Calculated properties

crystal & space group & theory & remark & result \\
\hline
In3AlSb4 & No. 47 & PET-MAD-S 1.6 (machine-learned potential) & doubtful: it relaxed to a cell whose proportions differ from the given one's by over 8% & unit cell volume 218.6 Å³; number of formula units Z 1 \\
KHI & R3m & r2SCAN+rVV10 & - & unit cell volume (hexagonal axes) 533.2 Å³; number of formula units Z 6 \\
YRhNi2 & No. 12 & r2SCAN+rVV10 & - & unit cell volume 117.5 Å³; number of formula units Z 2; volume per atom 14.69 Å³ \\
Zn3Sb2As4 & No. 96 & r2SCAN+rVV10 & - & unit cell volume 1836 Å³; number of formula units Z 8 \\
LaRu2Ge2 & No. 139 & DFT-r2SCAN & - & unit cell volume 188.2 Å³; number of atoms in the cell 10 \\
BaPtSn & No. 187 & DFT-r2SCAN & - & unit cell volume (3 atoms) 90.25 Å³; volume per atom 30.08 Å³ \\
η-AuSn4 & No. 68 & PET-MAD-S 1.6 (machine-learned potential) & - & unit cell volume (Z = 4) 511.7 Å³ \\
KCo2In9 & No. 191 & DFT (LDA) & - & unit cell volume 266.9 Å³; number of formula units Z 1; volume per atom 22.24 Å³ \\
Li2MgPb & No. 225 & DFT-PBEsol & - & unit cell volume (16 atoms) 309.9 Å³; volume per atom 19.37 Å³ \\
NaLi2BiBr6 & No. 148 & r2SCAN+D3(BJ)-ATM & - & unit cell volume (hexagonal axes, 30 atoms) 849.3 Å³ \\
Ce2RuAl3 & No. 194 & DFT-r2SCAN & - & unit cell volume (12 atoms) 238.8 Å³; volume per atom 19.90 Å³ \\
SiGe5N8 & Pm & DFT (LDA) & - & unit cell volume 162.4 Å³; number of formula units Z 1 \\
BaAl2O4 & No. 14 & DFT-r2SCAN & - & unit cell volume 829.4 Å³; number of atoms in the cell 56 \\
C3H7NO2Se & No. 19 & rVV10 & - & unit cell volume (56 atoms) 544.8 Å³ \\
GeSe3 & No. 20 & r2SCAN+rVV10 & - & unit cell volume 912.3 Å³; number of formula units Z 8 \\
Cd2B2O5 & No. 2 & DFT-PBE & - & unit cell volume (18 atoms) 219.6 Å³ \\
Zn2GaO2N & Cmc21 & HSE06+D3 & - & unit cell volume 276.5 Å³; number of atoms in the cell 24 \\
CsYIr4Ge4 & No. 123 & r2SCAN+rVV10 & - & unit cell volume 209.3 Å³; number of formula units Z 1 \\
Sr2Bi2O2Te3 & No. 12 & MACE-MPA-0 (machine-learned potential) & - & unit cell volume (18 atoms) 527.5 Å³; volume per atom 29.31 Å³ \\
UCuSb2 & P4/nmm & DFT-PBEsol & - & unit cell volume 171.5 Å³; number of formula units Z 2 \\
CsRbLa2O4 & P-6m2 & OFR2 & - & unit cell volume (8 atoms) 159.1 Å³ \\
Ti3SiO8 & No. 65 & DFT-PBEsol & - & unit cell volume 233.0 Å³; number of formula units Z 2; volume per atom 9.708 Å³ \\
KI4 & No. 124 & DFT-PBE & - & unit cell volume 477.9 Å³; number of formula units Z 2; volume per atom 47.79 Å³ \\
Ba2Cu2Cd2S5 & No. 12 & DFT-r2SCAN & - & unit cell volume 509.3 Å³; number of atoms in the cell 22; volume per atom 23.15 Å³ \\
face-centered cubic Al & - & DFT-r2SCAN & - & unit cell volume (4 atoms) 63.64 Å³; volume per atom 15.91 Å³ \\
GeSnO4 & No. 65 & DFT (LDA) & - & unit cell volume 124.5 Å³; number of formula units Z 2; volume per atom 10.37 Å³ \\
CuPt3CrS5 & No. 2 & r2SCAN+rVV10 & - & unit cell volume 1405 Å³; number of formula units Z 8; volume per atom 17.56 Å³ \\
SiO2 & P6222 & DFT-PBE & - & unit cell volume (Z = 3) 126.2 Å³ \\
Hg3CdTe4 & No. 215 & DFT-PBEsol & - & unit cell volume 275.4 Å³; number of formula units Z 1; volume per atom 34.42 Å³ \\
KNa2SbS2Se2 & No. 42 & DFT-PBEsol & - & unit cell volume (Z = 4) 840.0 Å³ \\
InGaN2 & No. 156 & PET-OMat-S (machine-learned potential) & - & unit cell volume 55.62 Å³; number of formula units Z 1 \\
Mo2S3 & No. 11 & HSE06+D3 & - & unit cell volume (Z = 2) 156.2 Å³; volume per atom 15.62 Å³ \\